Calculated properties

Q: What does DFT-HSE06 give for Au on Si's site next to a vacancy of Si in diamond cubic Si [Fd-3m]?
A: The binding energy (positive if they attract) (Au_Si(-1) + v_Si(0) → Au_Si–v_Si(-1)) is 3.86 eV.

Q: What does r2SCAN+U give for CdGaCrO4 [Imma]?
A: The volume is 11.4 Å³/atom.

Task: estimate the r2SCAN+rVV10 result for Fm-3m InTe(100)/P6/mmm ZrB2(10-11).
Answer: work of separation 1.49 J/m², shortest distance across 2.27 Å and contact potential 0.312 eV

Task: estimate the DFT-r2SCAN result for Pb7Bi3Te8 [P-3m1].
Answer: net magnetic moment 0.00 μB/atom

Q: What does DFT-PBEsol give for FeCoCd [P63/mmc]?
A: The net magnetic moment is 1.26 μB/atom.

Q: What does DFT-r2SCAN give for BaSrCu2Ge4 [Amm2] (1 + 1 superlattice)?
A: The density of states within about 0.4 eV of the Fermi level is 0.373 states/eV per atom.

Q: What does DFT-r2SCAN give for CaScAu4Al2 [R-3m]?
A: The states at Fermi level with spin-orbit coupling is 0.36 per eV per atom.

Q: What does HSE06 with spin–orbit coupling give for conduction-band electrons in CuAsO3 [R-3]?
A: The Seebeck coefficient at 900 K (doping 1e+18 per cm³) is -356 μV/K, the Seebeck coefficient at 900 K (doping 1e+19 per cm³) is -262 μV/K and the Seebeck coefficient at 900 K (doping 1e+20 per cm³) is -104 μV/K.

Q: What does DFT-r2SCAN give for Ca4Au3Sn [R-3m]?
A: The bulk modulus is 50 GPa.

Task: estimate the HSE06 with spin–orbit coupling result for conduction-band electrons in GaAlF6 [R-3].
Answer: highest power factor over relaxation time (300 K) 3.1 ×10¹⁰ W/(m K² s), highest power factor over relaxation time (600 K) 8.7 ×10¹⁰ W/(m K² s) and highest power factor over relaxation time (900 K) 16 ×10¹⁰ W/(m K² s)

Task: estimate the r2SCAN shifted to the HSE06 gap with spin–orbit coupling result for Pb2Cu(OH)2Cl3 [I41/acd].
Answer: onset of direct absorption at 1 per μm 3.08 eV, theoretical onset above band gap 0.18 eV, onset of direct absorption at 10 per μm 3.98 eV, direct absorption at 589 nm 0.00 per μm and efficiency of an ideal solar cell 0.5 μm thick by direct absorption 3.9 %

Task: estimate the DFT-r2SCAN result for V4Pd5 [I4/mmm].
Answer: log moment slope with log volume 2.72 and hydrostatic bulk modulus 165 GPa

Task: estimate the DFT-HSE06 result for MnTeSe4 [P2/m].
Answer: theoretical band gap 0.00 eV

Task: estimate the rSCAN result for B4P2NSb [P3m1].
Answer: density of states within about 0.2 eV of the Fermi level 0.144 states/eV per atom

Task: estimate the HSE06 with spin–orbit coupling result for the interface of Al0.9375Ga0.0625As0.375Sb0.625 with GaSb (substrate: Al0.125Ga0.875Sb(001)).
Answer: electron barrier from the first layer into the second -0.177 eV, hole barrier from the first layer into the second -0.538 eV, theoretical first layer's gap 1.294 eV and theoretical second layer's gap 0.579 eV

Q: What does r2SCAN+rVV10 give for Mg2CdZn2Te5 [C2]?
A: The bulk modulus is 44 GPa.

Task: estimate the r2SCAN+U result for Na4CrO4 [P-1].
Answer: bulk over shear modulus 2.06, longitudinal sound speed 5.88 km/s, transverse sound speed 3.20 km/s, mean sound speed 3.57 km/s, Debye temperature 446 K and minimum lattice thermal conductivity 1.2 W/(m K)

Task: estimate the DFT-r2SCAN result for Sc2HfP [Cmcm].
Answer: nearest neighbours (Hf–P) 2.69 Å and nearest neighbours (Sc–P) 2.69 Å

Task: estimate the DFT-HSE06 result for Li3UN3 [Pm-3m].
Answer: theoretical band gap 0.98 eV

Task: estimate the r2SCAN+rVV10 result for Ni2PdSe6 [C2/m].
Answer: formation energy -0.33 eV/atom

Q: What does DFT-r2SCAN give for Ca2Ga3Al5 [P-4m2]?
A: The bulk modulus is 62 GPa.

Task: estimate the r2SCAN+rVV10 result for In3Te2Se [I4/mmm].
Answer: states at the Fermi level 0.47 per eV per atom

Task: estimate the r2SCAN with HSE06 band edges result for Cu on BeTe(110) (remark: this method failed a lab check: a barrier's change between two contacts on one III–V crystal; this method failed a lab check: a barrier's change between two nitrides or other such compounds on Si or Ge).
Answer: electron barrier 1.77 eV and hole barrier 0.637 eV

Q: What does HISS+SOC give for SrW2O6 [C2/m] (-1.5% biaxial strain parallel to (001), zero out-of-plane strain)?
A: The theoretical band gap is 3.03 eV.

Q: What does r2SCAN+rVV10 give for Tl4PoO [P21/m]?
A: The electrons per atom (filled shells, O 2p) is 4.9 and the band centre from the Fermi level (filled shells, O 2p) is -3.03 eV.

Task: estimate the DFT-r2SCAN result for Sc13Hf3 [Amm2].
Answer: mean Bader basin volume (Sc) 19.2 Å³ and mean Bader basin volume (Hf) 44.6 Å³

Task: estimate the r2SCAN+rVV10 shifted to the HSE06 gap result for Bi2S3 [C2/m].
Answer: refractive index at 589 nm (along b) 4.22, refractive index at 589 nm (perpendicular to the ab plane) 4.28 and refractive index at 589 nm (along a) 4.46

Task: estimate the DFT-r2SCAN result for Ag3Zn4 [P63/m].
Answer: colour CIELAB (L*) 86, colour CIELAB (a*) 11, colour CIELAB (b*) 6 and colour CIELAB (C*) 13

Q: What does DFT-r2SCAN give for Mg3HgS4 [P-43m] (remark: without LO-TO splitting)?
A: The highest zone-center phonon frequency is 345 cm-1.

Task: estimate the DFT-PBEsol result for a (010)-oriented Ti2Pt3 surface [Cmcm] (7.1 Å thick layer).
Answer: density of states within about 0.2 eV of the Fermi level 0.634 states/eV per atom

Task: estimate the DFT-r2SCAN result for Y2Au6Al [P-3m1] (remark: metallic, and in good metals electrons carry most of the heat).
Answer: bulk over shear modulus 6.43, longitudinal sound speed 3.27 km/s, transverse sound speed 1.17 km/s, mean sound speed 1.33 km/s, Debye temperature 146 K and minimum lattice thermal conductivity 0.42 W/(m K)

Q: What does DFT-PBEsol give for a (110)-oriented layered perovskite Sr2MoO4 surface?
A: The surface energy is 1.22 J/m2.